Computed values

## Cu2GeSe4Sr (space group Ama2, No. 40)
r²SCAN results
centre of gravity of the occupied Se 4p states with respect to the top of the valence band: -3.43 eV

## Ba2I6KTl (space group R3, No. 146)
r2SCAN+rVV10 results
centre of gravity of the occupied Ba 5p states with respect to the top of the valence band: -12.32 eV
5p orbital population per I atom (occupied states): 5.7
centre of gravity of the occupied I 5p states with respect to the top of the valence band: -1.10 eV

## Br8CoFe2Tl (space group P1, No. 1)
r2SCAN+U+rVV10 results
centre of gravity of the occupied Fe 3d states with respect to the top of the valence band: -4.89 eV
4p orbital population per Br atom (occupied states): 5.5
centre of gravity of the occupied Br 4p states with respect to the top of the valence band: -2.27 eV

## BaSnTe2 (space group P2_1/c, No. 14)
r2SCAN+rVV10 results
centre of gravity of the occupied Te 5s states with respect to the top of the valence band: -10.28 eV
5p orbital population per Te atom (occupied states): 4.8
centre of gravity of the occupied Te 5p states with respect to the top of the valence band: -1.64 eV

## As2BaInTl (space group C2/m, No. 12)
r2SCAN+rVV10 results
centre of gravity of the occupied In 5s states with respect to the top of the valence band: -6.24 eV
5p orbital population per In atom (occupied states): 1.7
4s orbital population per As atom (occupied states): 1.6
centre of gravity of the occupied As 4s states with respect to the top of the valence band: -10.37 eV
4p orbital population per As atom (occupied states): 4.0
centre of gravity of the occupied As 4p states with respect to the top of the valence band: -2.36 eV

## β-CrI6Tl4
r2SCAN+U+rVV10 results
centre of gravity of the occupied I 5p states with respect to the top of the valence band: -2.10 eV

## Cu3Ga3Se2Te4 (space group C2, No. 5)
r2SCAN+rVV10 results
centre of gravity of the occupied Te 5s states with respect to the top of the valence band: -11.84 eV
5p orbital population per Te atom (occupied states): 4.4
centre of gravity of the occupied Te 5p states with respect to the top of the valence band: -3.38 eV
4p orbital population per Se atom (occupied states): 4.6
centre of gravity of the occupied Se 4p states with respect to the top of the valence band: -3.99 eV

## Bi3IrS6 (space group P2_1/m, No. 11)
r2SCAN+rVV10 results
centre of gravity of the occupied S 3p states with respect to the top of the valence band: -3.24 eV